1. cubic Laves phase Ni<sub>2</sub>Sc: revTPSS cell volume V (24 atoms) 316.8 Å³
2. Ga<sub>2</sub>O<sub>6</sub>SnSr [C2/m, monoclinic]: DFT-HSE06 cell volume V (Z = 2) 279.0 Å³
3. C<sub>2</sub>Mo<sub>3</sub>N<sub>2</sub>Ru [P-3m1, trigonal]: MACE-MPA-0 (machine-learned potential) cell volume V 79.91 Å³, number of formula units Z 1
4. Ge5SiN8 [R-3m]: DFT-r2SCAN cell volume V (hexagonal axes) 403.7 Å³, number of formula units Z 3
5. CoFePt<sub>2</sub> [P4/mmm, tetragonal]: HSE12s cell volume V 56.82 Å³, number of atoms in the cell 4
6. Ca<sub>2</sub>OPo [P4/nmm, tetragonal]: DFT (LDA) cell volume V (8 atoms) 178.2 Å³
7. C<sub>2</sub>GeNb<sub>2</sub>Zr [P6<sub>3</sub>/mmc, hexagonal]: DFT-r2SCAN cell volume V 166.7 Å³, number of formula units Z 2
8. InS<sub>3</sub>Si [P-31m, trigonal]: DFT-r2SCAN cell volume V 229.9 Å³, number of formula units Z 2